With r²SCAN, we obtain for HfVAl6 (P4/mmm) a magnetization M of 0.01 μB per atom.
With r²SCAN+rVV10, we obtain for potassium dimolybdate (P1̄) a magnetization M of 0.00 μB per atom.
With r²SCAN, we obtain for Na2AgNiF6 (P21/c) a magnetization M of 0.00 μB per atom.
With r²SCAN, we obtain for Nb₂Mn (I4/mmm) a magnetization M of 0.00 μB per atom.